Simulation summary

LDA predicts that Cs2SrMnI2Br4 in I4/mmm (remark: doubtful: it includes the strain energy of another functional's geometry) has an enthalpy of mixing ΔH_mix from the Fm3̄m end members Cs₂SrMnBr₆ and Cs₂SrMnI₆ of 5.876 meV/atom.